First-principles data

## CoMnCrO4 (space group #15)
r2SCAN+U results
crystal density: 5.15 g cm⁻³
energy relative to competing phases: 10 meV per atom

## iron(II) orthogermanate (Fe2GeO4) (space group #227)
r2SCAN+U results
crystal density: 5.50 g cm⁻³
energy relative to competing phases: -42 meV per atom
observed: density = 5.51 g/cm³ (brunogeierite, calculated from X-ray cell)